DFT results

ordered K0.4Na0.6Br (C2/m) by hybrid DFT (HSE06) → theoretical minimum direct band gap 5.066 eV
CsPbGaCl6 (P312) by MACE-MPA-0+D3(BJ) (machine-learned potential) → mean atomic volume 35.0 Å³ per atom
MnV2Se2S2 (C2/m) by DFT (r2SCAN) → root mean square displacement (RMSD) of Se along the crystallographic a axis at 298 K 0.076 angstrom, b-axis RMS displacement of Se at 298 K 0.082 angstrom, √⟨u_c²⟩ of Se at 298 K 0.077 angstrom, root mean square displacement (RMSD) of S along the crystallographic a axis at 298 K 0.082 angstrom, b-axis RMS displacement of S at 298 K 0.079 angstrom, √⟨u_c²⟩ of S at 298 K 0.077 angstrom
Ag2ScAsSe4 (Imma) by DFT-PBEsol → density of electronic states g(E) within roughly 0.4 eV on either side of the Fermi level 0.095 states/eV per atom
Sr(VO)2(AsO4)2 (P2_12_12_1) by r2SCAN+U → 11 component of the elastic stiffness tensor in Voigt notation 142 GPa, 12 component of the elastic stiffness tensor in Voigt notation 56.2 GPa, 13 component of the elastic stiffness tensor in Voigt notation 50.9 GPa, 22 component of the elastic stiffness tensor in Voigt notation 162 GPa, 23 component of the elastic stiffness tensor in Voigt notation 45.9 GPa, 33 component of the elastic stiffness tensor in Voigt notation 169 GPa
Rb2AgVSe4 (P4_2/nnm) by r2SCAN+rVV10 → enthalpy of formation -0.94 eV per atom
KYSe2 (R-3m) by r2SCAN+rVV10 → potassium electric field gradient (V_zz) -1.43 ×10²¹ V/m², η_Q(K) 0.00, magnitude of e²qQ/h at the K site 2.08 MHz, highest K NQR frequency 1.04 MHz, yttrium electric field gradient (V_zz) 1.11 ×10²¹ V/m², η_Q(Y) 0.00
CuSbS3 (R-3), Mg on Cu's site, in the growth that favours it most by r2SCAN+rVV10 with HSE06 band edges → formation energy ΔE_f with the Fermi level at the center of the bandgap 0.21 eV
BaAgAlF6 (P312), free carriers (electrons) by r2SCAN + SOC → thermopower at 300 K for a doping level of 1e+18 cm⁻³ -432 μV K⁻¹, thermopower at 300 K for a doping level of 1e+19 cm⁻³ -240 μV K⁻¹, thermopower at 300 K for a doping level of 1e+20 cm⁻³ -84 μV K⁻¹
CsClF6 (R-3) by DFT-PBEsol → lowest Γ-point phonon frequency excluding acoustic modes (imaginary reported as negative) 36.55 cm⁻¹, mean clamped-ion dielectric constant 2.425, orientationally averaged refractive index in the long-wavelength limit 1.557, optical anisotropy Δn (n_e − n_o) 0.021
SrFeSbO5 (C2/c) by r2SCAN+U shifted to the HSE06 gap → refractive index extrapolated to infinite wavelength 1.89, high-frequency dielectric constant 3.58, index of refraction at 589 nm 1.94, long-wavelength birefringence 0.074, birefringence value (Δn) at λ = 589 nm 0.083, ν_d 27
Pt3V2Se8 (Pbam) by r2SCAN shifted to the HSE06 gap → theoretical blueshift of the absorption onset from the bandgap 0.10 eV, direct optical absorption onset E_onset at 10 μm⁻¹ 1.13 eV, linear absorption coefficient (direct transitions, 589 nm) 33 per μm, maximum theoretical PV efficiency for a 0.5-micrometer-thick absorber (direct absorption only) 24.7 %